DFT results

NaCu3Hg2Ge2S8 (space group C2) / r2SCAN meta-GGA / unit cell volume (32 atoms) 671.5 Å³ / volume per atom 20.98 Å³
zinc-blende ZnS / r²SCANh / unit cell volume 156.6 Å³ / number of formula units Z 4 / volume per atom 19.58 Å³